Au4In3Sb (Cm); GGA-PBEsol (remark: doubtful: the cell and its end members may not have kept one structure); excess enthalpy over a mechanical mixture of P21/m AuSb and P21/m AuIn 10.87 meV per atom